KSrCuBr$_5$ (C2/c) by r2SCAN+U+rVV10 → total spin moment per formula unit 0.00 μB
EuGa$_2$Se$_4$ (Fddd) by rVV10 (remark: in its own antiferromagnetic order) → total spin moment per formula unit 0.00 μB
MnIrP (Pnma) by DFT (r2SCAN) → total spin moment per formula unit 3.56 μB
CeRh$_2$P$_2$ (P4/nmm) by DFT (r2SCAN) → total spin moment per formula unit 0.00 μB
RhNi$_7$ (Fm-3m) by r2SCAN+rVV10 → total spin moment per formula unit 6.05 μB
BiSc(PO$_4$)$_2$ (I-4m2) by hybrid DFT (HSE06) → total spin moment per formula unit 0.00 μB
BaCu$_2$O$_3$ (I4$_1$/amd) by DFT (r2SCAN) → total spin moment per formula unit 0.00 μB
ScTi$_7$Al$_{24}$ (P4/mmm) by DFT (r2SCAN) → total spin moment per formula unit 0.00 μB
Sr$_2$NiH$_4$ (P-3m1) by DFT (r2SCAN) → total spin moment per formula unit 0.00 μB
NaCaP (F-43m) by r2SCAN+rVV10 → total spin moment per formula unit 0.00 μB
Ag$_3$Mo$_3$F$_{22}$ (P4/m) by r2SCAN+U → total spin moment per formula unit 1.00 μB
CdHfN2 (R-3m) by DFT (r2SCAN) → total spin moment per formula unit 0.00 μB
Ba2PbTeO6 (I4/m) by hybrid DFT (HSE06) → total spin moment per formula unit 0.00 μB
KAg (R-3m) by r2SCAN+rVV10 → total spin moment per formula unit 0.00 μB
C10H8CoN6O4S2 (P-1) by r2SCAN+rVV10 → total spin moment per formula unit 0.00 μB
Li$_2$TiNb$_3$N$_6$ (Pmm2) by DFT (r2SCAN) → total spin moment per formula unit 0.00 μB